{"compound": "P63/mmc AuSn(10-11) on F-43m YNiBi(110)", "method": "r2SCAN+rVV10 with HSE06 band edges", "remark": "this method failed a lab check: a barrier's change between two metals on one substrate", "electron barrier [eV]": 0.24, "hole barrier [eV]": -0.03}
{"compound": "In_Ge at the NiGe(101)/Ge(111) interface", "system": "areal density 1.79 × 10¹⁴ cm⁻²", "method": "HSE06", "remark": "an idealized interface; the same calculation in r2SCAN failed its lab check", "electron barrier [eV]": 0.57, "hole barrier [eV]": 0.18}
{"compound": "hexagonal AuSn(101̄0)/orthorhombic CaSnO₃(010) stack", "method": "r2SCAN+rVV10 with HSE06 band edges", "remark": "this method failed a lab check: a barrier's change between two metals on one substrate", "electron barrier [eV]": 0.928, "hole barrier [eV]": 3.28}
{"compound": "tetragonal W₅Si₃(100)/HfO₂(100) (Pca2₁) stack", "method": "r2SCAN+rVV10 with HSE06 band edges", "remark": "this method failed a lab check: a barrier's change between two metals on one substrate", "electron barrier [eV]": 1.65, "hole barrier [eV]": 4.39}